In3AlN4 (indium aluminum nitride) (#156)
functional: RPBE
unit cell volume: 121.6 Å³
number of formula units Z: 1

SbTe2Se3 (#6)
functional: LDA
volume of the unit cell: 158.9 Å³
number of atoms in the cell: 6

YGdO2Te (#107)
functional: r2SCAN
volume of the conventional unit cell (Z = 2): 195.0 Å³

rh-indium sesquioxide
functional: MACE-MPA-0 (machine-learned potential)
cell volume (hexagonal axes, 30 atoms): 397.1 Å³

AlB3N3P (#25)
functional: MACE-MPA-0+D3(BJ) (machine-learned potential)
volume of the conventional unit cell (8 atoms): 87.15 Å³
volume per atom: 10.89 Å³

lonsdaleite germanium
functional: PBE+rVV10L
unit-cell volume (4 atoms): 95.58 Å³
volume per atom: 23.89 Å³

intermetallic CrRu5 (#38)
functional: MACE-MPA-0 (machine-learned potential)
cell volume V: 163.6 Å³
number of formula units Z: 2
volume per atom: 13.63 Å³

Ru2SiO6 (#148)
functional: r2SCAN
unit cell volume (hexagonal axes, Z = 3): 309.4 Å³

TaNb3Co4P4 (Pm)
functional: r2SCAN
conventional cell volume: 150.6 Å³
number of formula units Z: 1
volume per atom: 12.55 Å³

PtSc2N2 (platinum scandium nitride) (#139)
functional: r2SCAN
unit cell volume: 124.0 Å³
number of atoms in the cell: 10
volume per atom: 12.40 Å³

Ba2MnSe4 (barium manganese selenide) (#69)
functional: r2SCAN
remark: not the ground state
unit cell volume: 798.1 Å³
number of formula units Z: 4

L12 AuPd3
functional: PET-OMAD-S (machine-learned potential)
cell volume: 60.49 Å³
number of formula units Z: 1